DFT results

When Mg₄SiGe (P4/mmm) (1 + 1 superlattice) is calculated with DFT-PBEsol, the E_form is -0.22 eV/atom.
We ran DFT-r2SCAN on MnIrF6 (R-3) and found that its E_form is -2.18 eV/atom.